DFT results

As<sub>2</sub>BaGe<sub>2</sub> in P4<sub>2</sub>mc, substitutional selenium impurity at the arsenic site (Se<sub>As</sub>) | DD-RSH-CAM | (+1/0) thermodynamic transition level above the valence band edge: 0.63 eV | donor ionization energy (+1/0): 0.01 eV
Ag<sub>6</sub>BiF<sub>12</sub> (001) surface in P-1, F termination above Ag and F, from the bulk band edges | HSE06 | surface ionization potential (IP): 6.79 eV
Ca<sub>3</sub>Mn<sub>2</sub>O<sub>14</sub>Si<sub>4</sub> in C2/c | r²SCAN+U | specific heat capacity at constant volume c<sub>V</sub> (T = 298 K): 0.690 J/g·K
AuBr<sub>6</sub>Ta in R-3, at 8 GPa | HSE06 | electron band mass: 0.83 m0
CoGe<sub>2</sub>La in Cmcm | PET-OMat-S (machine-learned potential) | E<sub>f</sub>: -0.68 eV/atom
AuPdSb<sub>4</sub> in P2<sub>1</sub>/c | r2SCAN | Sb 5p electron count per atom (filled states): 3.3 | occupied Sb 5p band centre relative to E<sub>F</sub>: -3.30 eV
BBiF<sub>10</sub>Sr in P2<sub>1</sub>/c | r2SCAN | V/N: 15.0 Å³ per atom
MnAl2Br2Cl6 in C2/m | r²SCAN+U+rVV10 | splitting between the top valence band and the next same-spin band: 0.00 eV
NaO<sub>6</sub>Sr<sub>3</sub>Ta in R-3c | HSE06 | calculated minimum vertical gap between the valence and conduction bands: 5.47 eV | bandgap calculated with spin–orbit coupling (SOC): 5.46 eV | calculated E<sub>g</sub>^dir (with SOC): 5.46 eV
Al<sub>5</sub>Mn<sub>2</sub> in C2/m | r2SCAN | density of electronic states at ε<sub>F</sub>: 0.38 per eV per atom
Ga<sub>2</sub>LuNi in Cmcm | r2SCAN | ω<sub>p</sub>: 4.23 eV | rms Fermi velocity ⟨v_F²⟩^(1/2): 5.69 ×10⁵ m/s | ρ<sub>0λ</sub> product: 16.5 ×10⁻¹⁶ Ω m² | lowest free-carrier plasma energy: 3.45 eV | Drude plasma energy (maximum over directions): 5.06 eV | ρλ along the most favorable axis: 11.6 ×10⁻¹⁶ Ω m²
Br<sub>6</sub>SrTh in Pmma, thorium-on-strontium antisite (Th<sub>Sr</sub>), in the growth that favours it most | r²SCAN+rVV10 with HSE06 band edges (remark: further charges may be stable) | defect formation energy with E<sub>F</sub> halfway between the VBM and CBM: -2.51 eV
Hf<sub>4</sub>S<sub>5</sub>Se<sub>5</sub>Zr in P3m1, substitutional iodine impurity at the sulfur site (I<sub>S</sub>) (site 2 of 5), 1 in 15 | r²SCAN+rVV10 (remark: doubtful) | calculated largest energy gap near the Fermi level: 0.484 eV
As<sub>2</sub>Ga<sub>3</sub>P in I-4m2 | PET-OMat-S+D3(BJ) (machine-learned potential) | lowest zone-center optical phonon frequency (negative if imaginary): 63.70 cm⁻¹ | average lattice thermal conductivity at 300 K: 27.80 W/mK | lattice thermal conductivity perpendicular to the c axis at 300 K: 30.60 W/mK | c-axis lattice thermal conductivity at 300 K: 22.19 W/mK | direction-averaged lattice contribution to the thermal conductivity at 300 K with every element isotopically pure: 28.30 W/mK
rhodium diarsenide in P2<sub>1</sub>/c, free holes | HSE06+SOC | thermopower at 300 K for a doping level of 1e+18 cm⁻³: 523 uV/K | thermopower at 300 K for a doping level of 1e+19 cm⁻³: 333 uV/K | thermopower at 300 K for a doping level of 1e+20 cm⁻³: 174 uV/K | thermopower at 300 K for a doping level of 1e+21 cm⁻³: 45 uV/K
Cr3SBr4Cl3 in P3m1 | r²SCAN+U+rVV10 | Cr 3d electron count per atom (filled states): 4.5 | centroid of the occupied Cr 3d PDOS (E<sub>VBM</sub> = 0): -2.34 eV | S 3p electron count per atom (filled states): 4.5 | centroid of the occupied S 3p PDOS (E<sub>VBM</sub> = 0): -1.98 eV | Br 4p electron count per atom (filled states): 5.3 | centroid of the occupied Br 4p PDOS (E<sub>VBM</sub> = 0): -2.35 eV